Ag2 Cd1 S2 Se2 Sn1 (Fmm2, No. 42), Fe substitutional on Sn, at the defect's most favorable μ limit by r²SCAN+rVV10 with HSE06 band edges → ΔH$_f$ (E$_F$ = E$_{VBM}$ + E$_g$/2) 1.05 eV